Computed values

formula & symmetry & method & remark & result \\
\hline
Na2As (sodium arsenide) & P-62m, hexagonal & r2SCAN & - & magnetic moment 0.00 μB/formula unit \\
CeB6 & Pm-3m & HSEsol & in its own antiferromagnetic order & net magnetic moment per formula unit 0.00 μB \\
Na2CuNiF6 (sodium copper nickel fluoride) & P2_1/c, monoclinic & r2SCAN+U & - & net magnetic moment 0.00 μB/formula unit \\
BaAlRhO4 (barium aluminum rhodium oxide) & Pc, monoclinic & r2SCAN & - & total magnetic moment 0.00 μB/formula unit \\
cubic double perovskite AuBiCs2Br6 & - & r2SCAN & - & total spin moment 0.00 μB per formula unit \\
Ba5Sr2MgZn2 & P4/mbm & r2SCAN & - & total magnetic moment per formula unit 0.00 μB \\
NaYFe6O8 & R-3 & PBE+U & - & net magnetic moment 0.00 μB per formula unit \\
Ni4Cu3 intermetallic & R3, rhombohedral & rMS-RPBEl & another spin order may be lower & total spin moment 1.79 μB/formula unit \\
LuBi2O4Cl & P4/mmm & r2SCAN & - & net magnetic moment per formula unit 0.00 μB \\
Pd5InSe2 (palladium indium selenide) & I4/mmm, tetragonal & rev-vdW-DF2 & - & net moment per formula unit 0.00 μB \\
RhCo3Pt intermetallic & R3m, rhombohedral & PBEsol & another spin order may be lower & net magnetic moment per formula unit 5.91 μB \\
Bi2Ti2SnAs2O12 & R3 & r2SCAN & - & total magnetic moment 0.00 μB per formula unit \\
BaMo2O4 (barium molybdenum oxide) & I4_1/amd, tetragonal & BLYP & - & net moment per formula unit 0.00 μB \\
Ba2La2Co4O11 (barium lanthanum cobalt oxide) & Pmmm, orthorhombic & r2SCAN & - & total magnetic moment per formula unit 0.00 μB \\
Zr2Fe3Ga intermetallic & P6_3/mmc, hexagonal & r2SCAN & - & magnetic moment per formula unit 0.00 μB \\
VAlBO4 & Imma, orthorhombic & r2SCAN & - & net magnetic moment 0.00 μB per formula unit \\
PaBr4 (protactinium bromide) & I4_1/amd, tetragonal & LDA & other calculations of this phase find no net moment & magnetic moment 1.0 μB per formula unit \\
Ba2FeMoSe6 & I4/m & PBEsol & doubtful; another spin order may be lower & net magnetic moment 1.84 μB/formula unit \\
Al2Mn intermetallic & Fm-3m, cubic & WC & another spin order may be lower & magnetic moment per formula unit 2.63 μB \\
Ta4FeCo intermetallic & I422, tetragonal & r2SCAN & - & magnetic moment 0.00 μB/formula unit \\
Sc2Se2O10Te & P2_1/c, monoclinic & r2SCAN+rVV10 & - & total spin moment per formula unit 0.00 μB \\
SmNiGe (samarium nickel germanide) & Pnma, orthorhombic & r2SCAN & 4f moments left out & net magnetic moment 0.00 μB/formula unit \\
HfIn31Sn16S16 & P2 & r2SCAN+rVV10 & the magnetic order is undecided & magnetic moment 0.00 μB per formula unit \\
CuVCl2F & C2/m, monoclinic & optB88-vdW+U & - & magnetic moment per formula unit 0.00 μB \\
In2Ga2ZnCuO8 & Pm & r2SCAN & another spin order may be lower & net moment 1.00 μB/formula unit \\
LaNi2Cu3 intermetallic & P6/mmm, hexagonal & r2SCAN & - & magnetic moment 0.00 μB/formula unit \\
CdBeO2 (cadmium beryllium oxide) & P4_12_12, tetragonal & r2SCAN & - & magnetic moment 0.00 μB per formula unit \\
TiFeBC & P4/nmm & MS2 & not the ground state & net magnetic moment 1.35 μB per formula unit \\
inverse Heusler CoMn2Si & - & r2SCAN & doubtful & total spin moment per formula unit 3.0 μB \\
Lu2Pt2In & P4/mbm & PBE & - & net magnetic moment per formula unit 0.00 μB \\
Ta3In2C2 (tantalum indium carbide) & P-3m1, trigonal & r2SCAN & - & magnetic moment 0.00 μB per formula unit \\
Mg2Cu & Fddd & r2SCAN & - & total magnetic moment 0.00 μB per formula unit \\